osbornite (titanium mononitride)
functional: LDA
unit cell volume (8 atoms): 72.97 Å³